First-principles data

| crystal | space group | case | functional | remark | result |
|---|---|---|---|---|---|
| tetragonal Al2GeTe4 | I-4 | - | HSE06 + SOC | - | undoped conductivity over relaxation time (600 K) 0.0021 ×10¹⁸ per Ω m s; undoped conductivity over relaxation time (900 K) 0.063 ×10¹⁸ per Ω m s |
| rhombohedral PbIn2Br6 | R3 | - | r²SCAN+rVV10 | - | mean electron effective mass 0.82 m_e |
| tetragonal Fe2CoGa | P4/mmm | - | r²SCAN | - | elastic constant (C11) 197 GPa; elastic constant (C12) 145 GPa; elastic constant (C13) 126 GPa; elastic constant (C33) 241 GPa; elastic constant (C44) 113 GPa; elastic constant (C66) 132 GPa |
| orthorhombic MoBr4 | Cmc2_1 | - | r²SCAN+U+rVV10 | - | magnetisation 0.16 T |
| monoclinic SrTiSiO5 | C2/c | H at an interstitial site (H_i), defect formation energy minimized over growth conditions | r²SCAN with HSE06 band edges | further charges may be stable | formation energy with Fermi level at valence band top (charge +1) -2.43 eV; formation energy with Fermi level at valence band top (charge 0) 1.27 eV; formation energy with Fermi level at valence band top (charge -1) 6.48 eV |
| BaSi | Cmcm | - | r²SCAN | - | nearest neighbours (Si–Si) 2.49 Å; nearest neighbours (Ba–Si) 3.42 Å |
| monoclinic ZrSi2O6 | C2/c | - | HSE06 | - | calculated band gap 6.79 eV |
| triclinic C4H6O2Se2 | P-1 | - | HSE06+D3 | - | volume 11.8 Å³/atom |
| tetragonal CeSc2In3 | P4/mmm | - | PET-OMat-S (machine-learned potential) | - | elastic constant C44 56.19 GPa; Poisson's ratio (Hill average) 0.275; longitudinal speed of sound in a polycrystal 3.900 km/s; transverse speed of sound in a polycrystal 2.174 km/s; elastic Debye temperature 249.7 K |
| Ca2Ni3O8 | C2/m | - | r²SCAN+U | - | vibrational free energy (50 K) 77 meV/atom; vibrational free energy (100 K) 76 meV/atom; vibrational free energy (200 K) 71 meV/atom; vibrational free energy (298 K) 59 meV/atom; vibrational free energy (600 K) -12 meV/atom; vibrational free energy (1000 K) -159 meV/atom |
| trigonal WMoSeS3 | P3m1 | temp. 300 K | r²SCAN+rVV10 | - | lattice thermal conductivity 74 W/(m K); isotopically pure lattice thermal conductivity 92 W/(m K); lattice thermal conductivity in 100 nm grains 24 W/(m K); lattice thermal diffusivity 39 mm²/s; isochoric heat capacity 1.91 MJ/(m³ K); heat capacity weighted anharmonic linewidth percent of frequency 0.19 |
| rhombohedral Mg2CdBr6·12H2O | R-3 | - | r²SCAN+rVV10 | - | mean electron effective mass 0.54 m_e |
| tetragonal NiRh3Pt12 | P4/mmm | - | r²SCAN | - | states at Fermi level with spin-orbit coupling 1.27 per eV per atom; cohesive energy with spin-orbit coupling 5.17 eV/atom |
| 1L PbI2 on a TiC(100) electrode | - | - | r²SCAN+rVV10 | - | unrelaxed work of separation 0.278 J/m²; spacing 3.45 Å; work function of the contact 4.68 eV; change of vacuum level on adding the sheet -0.214 eV |
| tetragonal CrGa2 | P4/mmm | - | r²SCAN | metallic, and in good metals electrons carry most of the heat | bulk over shear modulus 1.39; longitudinal sound speed 4.82 km/s; transverse sound speed 2.92 km/s; mean sound speed 3.23 km/s; Debye temperature 373 K; minimum lattice thermal conductivity 0.89 W/(m K) |
| PdPt2B2 | Cc | - | r²SCAN | - | states at the Fermi level 0.14 per eV per atom |
| rhombohedral Ca2IrGa3 | R-3m | - | r²SCAN | - | quadrupole coupling size (Ga) 31.9 MHz; highest NQR line (Ga) 16.1 MHz |
| BiSiTe3 | P-31m | holes | HSE06 + SOC | - | highest power factor over relaxation time (with a coefficient of at least 100 microvolt per K, 300 K) 4.7 ×10¹⁰ W/(m K² s); highest power factor over relaxation time (with a coefficient of at least 100 microvolt per K, 600 K) 22 ×10¹⁰ W/(m K² s) |
| orthorhombic CeRu2B2 | Fddd | - | r²SCAN | - | states at the Fermi level per eV per atom of its element (Ce 5d) 0.39; states at the Fermi level per eV per atom of its element (Ce 4f) 2.55; states at the Fermi level per eV per atom of its element (Ru 4d) 0.40; states at the Fermi level per eV per atom of its element (B 2p) 0.14 |
| rhombohedral ordered In1.5Ga0.5S3 | R3 | - | r²SCAN+D3(BJ)-ATM | - | hole mass (harmonic mean over directions) 0.684 m_e |
| orthorhombic KTl4I5 | Immm | - | r²SCAN shifted to the HSE06 gap + SOC | - | calculated onset above band gap 0.01 eV; onset of direct absorption at 10 per μm 3.12 eV; direct absorption at 589 nm 0.00 per μm; efficiency of an ideal solar cell 0.5 μm thick by direct absorption 11.8 % |
| amorphous 71Nb2O5–29La2O3 (mol%) | - | - | r²SCAN+rVV10 | a learned potential made the glass; this method failed its lab check; its conductivities tend to be low | Allen-Feldman thermal conductivity (600 K) 0.868 W/(m K) |
| tetragonal BeZnSi2P4 | I-4 | temp. 300 K | r²SCAN | - | cubic forces at classical thermal displacements percent of harmonic 14; four phonon percent of heat carrying phonons scattering 5; tunnelling percent of conductivity 0.00 |
| Fe3Pt2Ni7 | P4/mmm | neutral Pt-on-Ni antisite (next to 4 Fe, 4 Ni and 4 Pt), 48-atom cell, from the pure elements | r²SCAN | - | formation energy 0.01 eV |
| orthorhombic Mg14ZnCoO16 | Pmmm | - | HSE06 | - | electronic permittivity 3.17; refractive index 1.78; birefringence 0.013; reflectance below the gap 0.079; electronic polarisability 30.0 Å³ per formula unit |
| monoclinic PbCdSn2Te4 | P2/m | -1.6% uniaxial strain parallel to [001] | PBEsol | - | calculated band gap 0.00 eV |
| orthorhombic BeCdSe2 | Pna2_1 | Sb dopant on a Se site (SbSe) (site 1 of 2), substituted fraction x = 1/16 | HSE06 | - | substitution energy 2.94 eV |
| Li2BaGeS4 | I-42m | - | r²SCAN shifted to the HSE06 gap | - | refractive index at 589 nm (across c) 2.21; refractive index at 589 nm (along c) 2.20 |
| C4H10N10O8P2Zn3 | C2/c | - | r²SCAN+rVV10 | - | mean Bader charge (Zn) 1.35 e; mean Bader charge (C) 1.69 e; mean Bader charge (P) 3.87 e; mean Bader charge (O) -1.52 e; mean Bader charge (N) -1.14 e; mean Bader charge (H) 0.50 e |
| tetragonal Ti2NiPtGe2 | P-4m2 | - | HSE06 | doubtful: it includes the strain energy of another functional's geometry | energy of mixing from TiPtGe and TiNiGe in the F-43m structure 24.32 meV/atom |
| orthorhombic Pt2Cu3Zn3 | Pmmm | - | r²SCAN | - | states at the Fermi level per eV per atom of its element (Pt 5d) 0.25; states at the Fermi level per eV per atom of its element (Cu 3d) 0.11; states at the Fermi level per eV per atom of its element (Zn 3d) 0.010 |
| monoclinic Ag2SnF7 | C2/c | - | r²SCAN | - | field gradient Vzz (Ag) 8.55 ×10²¹ V/m²; field gradient's asymmetry (Ag) 0.53; field gradient Vzz (Sn) -7.48 ×10²¹ V/m²; field gradient's asymmetry (Sn) 0.40 |